{"formula": "tetragonal InK5O2S", "sg": "P4/mmm", "xc": "SevenNet-l3i5 (machine-learned potential)", "bulk modulus [GPa]": 28}
{"formula": "cubic NaPb31Se32", "sg": "Pm-3m", "xc": "r2SCAN+rVV10", "bulk modulus [GPa]": 54}
{"formula": "monoclinic CrF6GaIn", "sg": "C2", "xc": "r2SCAN", "bulk modulus [GPa]": 32}
{"formula": "monoclinic In3ScSe4Te2", "sg": "Cm", "xc": "PET-OMat-S+D3(BJ) (machine-learned potential)", "bulk modulus [GPa]": 35}
{"formula": "cubic AlMgNiRu", "sg": "F-43m", "xc": "PBEsol", "bulk modulus [GPa]": 156}
{"formula": "orthorhombic Ni2P3V4", "sg": "Amm2", "xc": "r2SCAN", "bulk modulus [GPa]": 193}
{"formula": "hexagonal AlGeSe", "sg": "P6_3mc", "xc": "r2SCAN+rVV10", "bulk modulus [GPa]": 37}
{"formula": "tetragonal Mn4NbP2", "sg": "P4_2/mnm", "xc": "r2SCAN", "bulk modulus [GPa]": 153}
{"formula": "tetragonal Ge2Ru2Y", "sg": "I4/mmm", "xc": "r2SCAN", "bulk modulus [GPa]": 147}
{"formula": "tetragonal Pa", "sg": "I4/mmm", "xc": "r2SCAN", "bulk modulus [GPa]": 100, "observed": "bulk modulus 118 GPa (Pa-I, body-centered tetragonal, 298 K, isothermal, Birch-Murnaghan fit, high-pressure X-ray diffraction)"}
{"formula": "monoclinic AlAs2InTeZn", "sg": "Cm", "xc": "r2SCAN+rVV10", "bulk modulus [GPa]": 62}
{"formula": "Mg2CdSc6In3", "sg": "C2/m", "xc": "PBEsol", "bulk modulus [GPa]": 67}
{"formula": "trigonal AsCrO6Rh", "sg": "P-31c", "xc": "r2SCAN+U", "bulk modulus [GPa]": 234}
{"formula": "tetragonal Au2Cr3Ir2", "sg": "P4/mmm", "xc": "r2SCAN", "bulk modulus [GPa]": 179}
{"formula": "Ba2MgAg6Ga", "sg": "R-3m", "xc": "r2SCAN", "bulk modulus [GPa]": 47}
{"formula": "rhombohedral AlF6Fe", "sg": "R-3", "xc": "r2SCAN+U", "bulk modulus [GPa]": 35}